Task: estimate the r2SCAN meta-GGA result for RbHfF5 [Cmce, No. 64].
Answer: Bader volume averaged over Rb sites 26.7 Å^3, Bader volume averaged over Hf sites 9.1 Å^3 and Bader volume averaged over F sites 13.7 Å^3

Q: What does OFR2 give for the (010) surface of HgZn2Se3 [Cc] (18.5 Å film)?
A: The CBM depth below vacuum is 4.56 eV.

Q: What does r2SCAN meta-GGA give for CeFe2Si2 [I4/mmm, No. 139] (remark: without LO-TO splitting)?
A: The highest Γ-point phonon frequency is 357 cm^-1.

Task: estimate the r2SCAN meta-GGA result for ZnGa8 [I4/mmm, No. 139].
Answer: imaginary dielectric function ε2 (interband only) at 3 eV 4.2 and imaginary dielectric function ε2 (interband only) at 5 eV 0.86